{"formula": "Ba2In2O5", "sg": "Ima2", "case": "Ba migration by the vacancy mechanism, charge: 2, path: the easiest that leads in all three directions", "xc": "r²SCAN on a learned potential's paths", "migration barrier in all three directions [eV]": 2.48}
{"formula": "Cu3Sn intermetallic", "sg": "P63/mmc", "case": "copper vacancy migration, path: the easiest that leads in all three directions", "xc": "r²SCAN on a learned potential's paths", "migration barrier in all three directions [eV]": 1.08}